Computed values

crystal	symmetry	system	theory	remark	directionally averaged HSE06 κ_L at room temperature [W m⁻¹ K⁻¹]	lowest principal lattice thermal conductivity (LTC) at room temperature from an HSE06 phonon BTE calculation [W m⁻¹ K⁻¹]	κ_ph anisotropy ratio (max/min, 300 K, HSE06-BTE)
Li2NiGeO4	C2/m	temperature: 300	Boltzmann equation in the hybrid HSE06	without scattering by spins	11.4	5.93	2.62